Task: estimate the AMSET (on r2SCAN's bands) result for In13P11S3 (P3, #143) (light: lamp, lifetime: 1, gap: HSE06, bands: semilocal).
Answer: electron drift mobility in the PV cell 859.7 cm² V⁻¹ s⁻¹ and hole mobility μ_p in the solar cell 61.4 cm² V⁻¹ s⁻¹

Task: estimate the AMSET (on r2SCAN's bands) result for CdAlSbS (Pca21) (light: sun, lifetime: 1, gap: HSE06, bands: semilocal).
Answer: electron drift mobility in the PV cell 487.3 cm² V⁻¹ s⁻¹ and hole mobility μ_p in the solar cell 62.3 cm² V⁻¹ s⁻¹